DFT results

MgPb2Sn2Se5 (Imm2); MACE-MPA-0 (machine-learned potential); unit cell volume: 550.0 Å³; number of formula units Z: 2
SrAg2GaSn (I4mm); SevenNet-0 (machine-learned potential); unit-cell volume: 244.1 Å³; number of atoms in the cell: 10
NaThFe$_{4}$Si$_{4}$ (P4/mmm); DFT (r2SCAN); conventional cell volume (Z = 1): 160.1 Å³
Co$_{2}$Sn$_{3}$Pb (Fmm2); PET-OMat-S (machine-learned potential); unit cell volume (24 atoms): 462.1 Å³
Tl$_{2}$HgSiTe$_{4}$ (I$\bar{4}$2m); PET-OMat-S (machine-learned potential); volume of the conventional unit cell: 535.0 Å³; number of atoms in the cell: 16; volume per atom: 33.44 Å³
ScNi4Si3 (P21/m); DFT (r2SCAN); volume of the conventional unit cell: 203.7 Å³; number of formula units Z: 2; volume per atom: 12.73 Å³
Cs$_{2}$SCl$_{4}$ (I4/mmm); r²SCAN+rVV10; cell volume: 500.2 Å³; number of atoms in the cell: 14
cubic Laves phase GdPt$_{2}$; r²SCAN+rVV10; cell volume V (Z = 8): 446.6 Å³
TiO2-OI (Pbca); hybrid DFT (HSE06); unit-cell volume (Z = 8): 228.0 Å³
NaFeSe$_{2}$ (Pna2$_{1}$); r²SCAN+rVV10; unit cell volume: 391.8 Å³; number of atoms in the cell: 16
Bi$_{5}$As$_{4}$S (Immm); DFT (PBEsol); unit-cell volume: 520.6 Å³; number of formula units Z: 2
GdCo$_{4}$ZnSi$_{3}$ (P4/mmm); DFT (r2SCAN); unit cell volume (Z = 1): 116.1 Å³